Formula	Space group	Theory	Colour CIELAB (L*)	Colour CIELAB (a*)	Colour CIELAB (b*)	Colour CIELAB (C*)
cubic PPr	Fm-3m	r2SCAN+rVV10	64	2	-1	2
Rb2AgHg	P21/m	r2SCAN	68	4	-3	5
monoclinic Ag$_{2}$Cl$_{8}$Sb	C2/m	r2SCAN+rVV10	53	4	19	19
tetragonal Al$_{3}$Fe$_{2}$Rh	P4/mmm	r2SCAN	76	-1	5	5
NiIr3Sb8	P2/m	r2SCAN	73	1	-3	3
tetragonal AlAuCu	I4mm	r2SCAN	82	7	6	10
Ti6In2CO	Fm-3m	r2SCAN	78	-1	-2	2
tetragonal Al$_{2}$GaNi$_{9}$	P4/mmm	r2SCAN	85	-2	4	5
tetragonal Bi$_{3}$GaPd$_{12}$	P4/mmm	r2SCAN	85	-1	1	1
tetragonal Ru$_{9}$VW$_{2}$	P4/mmm	r2SCAN	86	-2	1	2
orthorhombic GdGeMn	Pnma	r2SCAN	75	0.00	3	3
hexagonal BaGa$_{9}$Ru$_{2}$	P6/mmm	r2SCAN	78	3	-2	4